Within r2SCAN-L, TiPtCu4 (F-43m) is found to have a cell volume (Z = 4) of 309.7 Å³ and a volume per atom of 12.91 Å³. rhombohedral Al2Se3 (R-3m, no. 166) was studied in optPBE-vdW, where its cell volume (hexagonal axes, Z = 3) equals 338.3 Å³. Within DFT (LDA), cubic InNiSb (F-43m, no. 216) is found to have a cell volume of 232.5 Å³, a number of atoms in the cell of 12 and a volume per atom of 19.38 Å³. Ga2AlP2As (Cm) was studied in PET-OMAD-S (machine-learned potential), where its cell volume equals 252.4 Å³ and its number of atoms in the cell equals 12. Within rev-vdW-DF2, monoclinic AgAuBr4 (P21/c, no. 14) is found to have a cell volume of 329.5 Å³ and a number of formula units Z of 2. Within r2SCAN+rVV10, orthorhombic Na2CaCl4 (Pbam, no. 55) is found to have a cell volume of 338.5 Å³ and a number of formula units Z of 2. Within MACE-MPA-0 (machine-learned potential), orthorhombic AgInSb (Fmmm, no. 69) is found to have a cell volume (24 atoms) of 586.6 Å³ and a volume per atom of 24.44 Å³. Within DFT-r2SCAN, PtP2 (C2/c) is found to have a cell volume of 203.4 Å³ and a number of formula units Z of 4. Within r2SCAN+rVV10, tetragonal Be2SiTe4 (I-42m, no. 121) is found to have a cell volume of 386.8 Å³, a number of atoms in the cell of 14 and a volume per atom of 27.63 Å³. tetragonal RhNbO4 (I-4m2, no. 119) was studied in vdW-DF-cx, where its cell volume (12 atoms) equals 148.7 Å³ and its volume per atom equals 12.39 Å³. Within PET-MAD-S 1.6 (machine-learned potential), tetragonal Sc2ZrZnC (P4/mmm, no. 123) is found to have a cell volume of 89.25 Å³ and a number of atoms in the cell of 5. Within mBEEF, cubic W2MoRu (Fm-3m, no. 225) is found to have a cell volume of 238.8 Å³, a number of formula units Z of 4 and a volume per atom of 14.92 Å³. Within PET-OMat-S (machine-learned potential), rhombohedral Sc2SiS (R-3m, no. 166) is found to have a cell volume (hexagonal axes, Z = 3) of 229.5 Å³. orthorhombic CsYCdN2 (P222, no. 16) was studied in MACE-MPA-0 (machine-learned potential), where its cell volume equals 261.7 Å³ and its number of formula units Z equals 2. Within DFT-PBE, rhombohedral RbLuS2 (R-3m, no. 166) is found to have a cell volume (hexagonal axes, Z = 3) of 318.9 Å³. orthorhombic TlGeI3 (Cmcm, no. 63) was studied in PET-MAD-S 1.6 (machine-learned potential), where its cell volume equals 745.6 Å³ and its number of formula units Z equals 4.